r2SCAN gives cubic ruthenium beryllium silicide (RuBe4Si) in F-43m, cubic a cell volume V of 214.6 Å³ and a number of atoms in the cell of 24.
PBEsol gives monoclinic V6O7F5 in C2, monoclinic a unit cell volume of 378.4 Å³ and a number of atoms in the cell of 36.
PET-OMAD-S (machine-learned potential) gives HgZnTe2 in P-4m2 a cell volume V (4 atoms) of 124.6 Å³.
MACE-MPA-0 (machine-learned potential) gives monoclinic In2GeSnO7 in Cm, monoclinic a cell volume of 315.3 Å³ and a number of atoms in the cell of 22.
r2SCAN gives hexagonal ruthenium boride (Ru2B3) in P63/mmc, hexagonal a unit-cell volume of 93.54 Å³ and a number of formula units Z of 2.
PBEsol gives rhombohedral cesium titanium sulfide (CsTiS2) in R3m, rhombohedral a cell volume (hexagonal axes) of 265.2 Å³ and a number of atoms in the cell of 12.
LDA predicts that monoclinic Al3B5As8 in Pm, monoclinic has a cell volume of 258.0 Å³ and a number of atoms in the cell of 16.
PBEsol gives IrSi2 in Fm-3m a cell volume (Z = 4) of 183.3 Å³ and a volume per atom of 15.27 Å³.